With HSE, we obtain for SrPb5Se6 (No. 12) a lowest optical phonon at the zone centre (negative if imaginary) of 35.65 cm⁻¹.

Calculations on MgZr3Ti2 (P4/mmm) with HSE yield a lowest optical phonon at the zone centre (negative if imaginary) of 69.90 cm⁻¹.

With PET-MAD-S 1.6 (machine-learned potential), we obtain for SrAu2ZnSn (No. 119) a lowest optical phonon at the zone centre (negative if imaginary) of 48.04 cm⁻¹.

With HSE, we obtain for LiTaTe2 (No. 194) a lowest optical phonon at the zone centre (negative if imaginary) of 30.79 cm⁻¹.

With r²SCAN+D3(BJ), we obtain for FrLiHgS2 (No. 119) a lowest optical phonon at the zone centre (negative if imaginary) of 41.97 cm⁻¹, a mean electronic relative permittivity of 5.204 and a long-wavelength refractive index (mean over directions) of 2.281.

With MACE-MPA-0 (machine-learned potential), we obtain for YNiRh (No. 187) a lowest optical phonon at the zone centre (negative if imaginary) of 125.3 cm⁻¹.

With GGA-PBEsol, we obtain for GeTiO4 (No. 9) a lowest optical phonon at the zone centre (negative if imaginary) of 15.67 cm⁻¹, a mean electronic relative permittivity of 2.746 and a long-wavelength refractive index (mean over directions) of 1.657.

With GGA-PBEsol, we obtain for V2In2N (R-3m) (remark: doubtful: the cell may not be fully relaxed) a lowest optical phonon at the zone centre (negative if imaginary) of 54.94 cm⁻¹.

With GGA-PBEsol, we obtain for Mg2CuAlSe4 (I-42m) (+3% biaxial strain in the (100) plane, other dimensions held) a lowest optical phonon at the zone centre (negative if imaginary) of 68.58 cm⁻¹.

With r²SCAN, we obtain for Fr2NbSeCl5 (I4mm) (+1.5% uniaxial strain along [001]) a lowest optical phonon at the zone centre (negative if imaginary) of 34.58 cm⁻¹, a mean electronic relative permittivity of 3.198, a long-wavelength refractive index (mean over directions) of 1.788 and a birefringence (extraordinary less ordinary index) of 0.085.

With SevenNet-0 (machine-learned potential), we obtain for TaRuCuPt (No. 47) (remark: doubtful: it relaxed to a cell whose proportions differ from the given one's by over 8%) a lowest optical phonon at the zone centre (negative if imaginary) of 72.70 cm⁻¹.

With rVV10, we obtain for C12H24N2Se2 (P-1) a lowest optical phonon at the zone centre (negative if imaginary) of 39.99 cm⁻¹.

With PET-OMat-S (machine-learned potential), we obtain for MnNbO4 (No. 119) (remark: doubtful: it relaxed to a cell whose proportions differ from the given one's by over 8%) a lowest optical phonon at the zone centre (negative if imaginary) of 105.1 cm⁻¹.

Calculations on T′-La2CuO4 (No. 139) (+3% biaxial strain in the (110) plane, other dimensions held) with PET-MAD-S 1.6 (machine-learned potential) yield a lowest optical phonon at the zone centre (negative if imaginary) of 95.48 cm⁻¹.

With HSE, we obtain for BaVN3 (Cmcm) (at 4 GPa) a lowest optical phonon at the zone centre (negative if imaginary) of -409.7 cm⁻¹.

With GGA-PBEsol, we obtain for Cd2Hg2SeTe3 (P3m1) a lowest optical phonon at the zone centre (negative if imaginary) of 19.98 cm⁻¹ and a lattice thermal conductivity across the c axis at 300 K of 1.386 W/(m K).

Calculations on baddeleyite-type NbNO with r²SCAN yield a lowest optical phonon at the zone centre (negative if imaginary) of 152.1 cm⁻¹, a mean electronic relative permittivity of 9.394 and a long-wavelength refractive index (mean over directions) of 3.065.

Calculations on CuH2N (P-421m) with r²SCAN+D3(BJ) yield a lowest optical phonon at the zone centre (negative if imaginary) of -297.3 cm⁻¹.

With HSE, we obtain for R-Nb2O5 a lowest optical phonon at the zone centre (negative if imaginary) of 130.4 cm⁻¹.

With WC, we obtain for Ca2Au2PSb (No. 156) (at 4 GPa) a lowest optical phonon at the zone centre (negative if imaginary) of 63.29 cm⁻¹.

With GGA-PBEsol, we obtain for TaNi6Zn (No. 187) a lowest optical phonon at the zone centre (negative if imaginary) of 100.9 cm⁻¹, a resistivity from phonons at 300 K (in the basal plane) of 29.12 μΩ cm, a resistivity from phonons at 300 K (along c) of 17.44 μΩ cm, an electron-phonon coupling constant λ of 0.141 and an electrons' mean free path at 300 K of 12.98 nm.

With rVV10, we obtain for TiF (No. 166) (at 6 GPa) a lowest optical phonon at the zone centre (negative if imaginary) of 144.6 cm⁻¹.

Calculations on Ga3Al3P2Sb4 (No. 156) (+1.5% uniaxial strain along [11-20], other dimensions held) with PET-OMat-S (machine-learned potential) yield a lowest optical phonon at the zone centre (negative if imaginary) of 30.16 cm⁻¹.

With GGA-PBEsol, we obtain for PbSc2RuO6 (No. 146) (+2% biaxial strain in the (0001) plane) a lowest optical phonon at the zone centre (negative if imaginary) of 64.01 cm⁻¹.